We ran r²SCAN on the 99Ru Mössbauer spectrum of MnFeRu2 (P4/mmm) and found that its Ru isomer shift relative to Ru metal is -0.13 mm/s and its electric quadrupole interaction parameter eQV_zz for ruthenium is 0.08 mm/s.
We ran r2SCAN+rVV10 with HSE06 band edges on the point defect F_Te in monoclinic BiSb₃Te₆ (Cm) (2a position (0.41, 0, 0.8), optimal growth conditions for forming this defect) (remark: further charges may be stable) and found that its formation energy with the Fermi level at midgap is 1.38 eV.
We ran Boltzmann equation in r2SCAN+rVV10 on hexagonal KZnAs (P6₃/mmc) and found that its proportion of κL due to wave-like phonon tunnelling at room temperature (Boltzmann equation, r2SCAN) is 1.63 %, its max-to-min anisotropy ratio of the phonon thermal conductivity at room temperature from r²SCAN BTE calculations is 3.56, its κ_lat along the lowest-conductivity axis (T = 300 K, BTE, r²SCAN) is 1.62 W m-1 K-1, its mean ratio of phonon line width to phonon frequency at room temperature (DFT-BTE, r2SCAN) is 2.13 % and its average lattice thermal conductivity at room temperature (r2SCAN+rVV10) is 4.39 W m-1 K-1.
When tetragonal Ag₂HgGeSe₄ (I-4) is calculated with r²SCAN, the calculated density is 6.27 g cm⁻³, the decomposition energy ΔEd (compound minus competing phases) is 1 meV/atom and the cohesive energy is 2.78 eV atom⁻¹.
When monoclinic Y₃Ru₂Sn₃ (C2/m) is calculated with r²SCAN, the average Bader volume of Y is 17.1 Å3, the average Bader volume of Ru is 24.0 Å3 and the average Bader volume of Sn is 30.3 Å3.
When tetragonal Sc₂MgGa₂ (P4/mbm) is calculated with r²SCAN, the unscreened Drude plasma energy is 3.49 eV, the lowest unscreened intraband plasma energy over electric-field directions is 3.06 eV, the lowest volume plasmon energy Ep is 13.91 eV, the −ε′/ε″ (633 nm) is 0.33, the percentage of solar radiation absorbed by an opaque slab is 42 % and the daylight transmission at 10 nm thickness is 34 %.
We ran r2SCAN+rVV10 on Ga2AlAsTe3 (Cm) (at 300 K) and found that its median mean free path (MFP) of heat-conducting phonons is 38 nm, its median phonon group velocity (heat-carrying modes) is 1.6 km s⁻¹ and its median τ of heat-carrying phonons is 25 ps.
We ran r²SCAN on orthorhombic Sr₂ZnNpS₅ (Cmc2₁) and found that its unsigned on-site spin magnetic moment (Np, w/ SOC) is 2.75 μB.
We ran r2SCAN+U on monoclinic Ba₃Cr₂ZrO₉ (C2) and found that its average electron effective mass is 18.00 m_0.
When trigonal Sc₂Pd₃Ga (P-3m1) is calculated with r²SCAN, the width of the energy range where the principal components of Re ε differ in sign is 0.00 eV and the interband ε2 averaged over 800–2500 nm is 37.
We ran r2SCAN+rVV10 on orthorhombic CsPd₂Bi (Pmmn) and found that its unsigned quadrupole coupling constant (QCC) of Pd is 76.3 MHz, its max. NQR freq. (Pd) is 22.9 MHz, its bismuth electric field gradient (Vzz) is -9.26 ×10²¹ V/m², its (Vxx − Vyy)/Vzz at the Bi site is 0.83, its unsigned quadrupole coupling constant (QCC) of Bi is 94.5 MHz and its max. NQR freq. (Bi) is 14.8 MHz.
When Hg2MgSTe2 (I-4m2) is calculated with PBEsol, the calculated smallest direct gap is 0.182 eV.
When orthorhombic Li₂PdSe₂ (Cmc2₁) is calculated with HSE06, the calculated Eg^dir is 1.96 eV and the calculated Eg^SOC is 1.34 eV.
We ran SCAN on orthorhombic HgCl₂ (Pnma) and found that its calculated Eg^dir is 3.27 eV. Measurements on it find a band gap of 4.4 eV.
We ran r²SCAN on rhombohedral CeZr₂N₄ (R-3m) and found that its mean net atomic charge of Ce from Bader analysis is 1.99 e, its mean net atomic charge of Zr from Bader analysis is 2.34 e and its mean net atomic charge of N from Bader analysis is -1.67 e.
We ran r²SCAN on cubic Ba₇Sr (Fm-3m) and found that its shear modulus G is 3.9 GPa, its elastic modulus (E) is 10.2 GPa, its lateral contraction ratio ν is 0.30, its calculated density is 3.31 g cm⁻³, its bulk modulus B is 8.4 GPa and its universal anisotropy index (5G_V/GR + KV/KR − 6) is 7.1.